DFT results

compound	space group	theory	result
V2WO8	Cmm2	MACE-MPA-0 (machine-learned potential)	unit-cell volume (Z = 2) 294.1 Å³; volume per atom 13.37 Å³
Fr2Hg2F7	C2/m	r²SCAN	unit-cell volume (22 atoms) 455.2 Å³; volume per atom 20.69 Å³
KRhCd3	Cmmm	r²SCAN	unit-cell volume (Z = 4) 529.2 Å³; volume per atom 26.46 Å³
TiCoNi2Sb4	R-3m	r2SCAN+rVV10	unit-cell volume (hexagonal axes, Z = 12) 1831 Å³
KNa2Sb	Fm-3m	SCAN	unit-cell volume (16 atoms) 455.0 Å³; volume per atom 28.44 Å³
YMnO3 (YMO)	P6_3cm	r2SCAN+U	unit-cell volume (30 atoms) 373.5 Å³; volume per atom 12.45 Å³
MoRe8	I4/mmm	HSE06	unit-cell volume 265.4 Å³; number of formula units Z 2; volume per atom 14.75 Å³
Ru2Co3Ag3	Pmm2	SevenNet-l3i5 (machine-learned potential)	unit-cell volume 114.7 Å³; number of formula units Z 1; volume per atom 14.34 Å³